HSE06 run on Ba3FeSn2O9 [P-3m1] finished: theoretical band gap in one spin channel = 3.44 eV
HSE06 run on CaNi2O(PO4)2 [Pnma, No. 62] finished: theoretical band gap in one spin channel = 3.63 eV
HSE06 run on Tl2MgRh3F12 [R-3m, No. 166] finished: theoretical band gap in one spin channel = 3.52 eV
HSE06 run on Sr2MgTaO6 [Fm-3m] finished: theoretical band gap in one spin channel = 6.17 eV
HSE06 run on DyCu6O8Cl [Fm-3m, No. 225] (remark: 4f levels left out) finished: theoretical band gap in one spin channel = 2.47 eV
HSE06 run on Li3MnV2Se6 [C2/m, No. 12] finished: theoretical band gap in one spin channel = 1.96 eV
HSE06 run on CaEuU2O8 [R-3m, No. 166] finished: theoretical band gap in one spin channel = 4.46 eV
HSE06 run on CuCo3Sn2S8 [Imm2, No. 44] finished: theoretical band gap in one spin channel = 1.39 eV
HSE06 run on BaCuPu2N4 [Cmcm, No. 63] finished: theoretical band gap in one spin channel = 2.39 eV
HSE06 run on Li4CeCu3F12 [Im-3, No. 204] finished: theoretical band gap in one spin channel = 4.90 eV
HSE06 run on layered perovskite Sr2RuO4 finished: theoretical band gap in one spin channel = 1.49 eV